Calculated properties

Cs3GaO3 (C2/m) by r2SCAN+SOC -> r²SCAN energy gap with spin-orbit interaction 3.45 eV